## Ti2NbPd (Cmmm)
DFT (PBEsol) results
remark: doubtful: it relaxed to a cell whose proportions differ from the given one's by over 8%
unit cell volume: 127.6 Å³
number of formula units Z: 2

## TlPdIO6 (P312)
DFT (r2SCAN) results
unit cell volume: 144.5 Å³
number of atoms in the cell: 9

## Pb3ZrSn2O9 (Pmm2)
DFT (PBEsol) results
unit cell volume: 209.2 Å³
number of atoms in the cell: 15

## In2Al2NSb3 (Pmm2)
PET-OMat-S (machine-learned potential) results
unit cell volume (Z = 1): 212.9 Å³

## Y4GeAsSe2 (P2/m)
DFT (r2SCAN) results
unit cell volume (8 atoms): 197.8 Å³

## Pd2Zn3In (P6/mmm)
DFT (r2SCAN) results
unit cell volume (Z = 1): 96.84 Å³

## Zn4PS2I (I-42m)
DFT (r2SCAN) results
unit cell volume (16 atoms): 355.4 Å³
volume per atom: 22.21 Å³

## SrMnF4 (Cmc21)
DFT (PBE) results
unit cell volume: 366.5 Å³
number of formula units Z: 4

## ordered In0.25Ga0.75S (P3m1)
PET-OMat-S+D3(BJ) (machine-learned potential) results
unit cell volume: 180.3 Å³
number of atoms in the cell: 8

## Ti3VC2P2 (P-3m1)
PET-OMat-S (machine-learned potential) results
unit cell volume (16 atoms): 195.2 Å³

## Pd6As2P (I4/mmm)
BEEF-vdW results
unit cell volume (Z = 2): 297.9 Å³
volume per atom: 16.55 Å³

## ZrPb3O8 (C222)
hybrid DFT (HSE06) results
unit cell volume (24 atoms): 368.3 Å³
volume per atom: 15.35 Å³

## Li2MgCd4SiTe8 (I-4m2)
r2SCAN+rVV10 results
unit cell volume: 1037 Å³
number of formula units Z: 2

## ordered Si0.5Ge0.375Sn0.125 (Cm)
DFT (PBEsol) results
unit cell volume: 372.8 Å³
number of atoms in the cell: 16

## Sc2Ag3 (I4/mmm)
DFT (PBEsol) results
unit cell volume (10 atoms): 185.9 Å³

## FeAu3F6 (P-31m)
r2SCAN+U results
unit cell volume (10 atoms): 158.0 Å³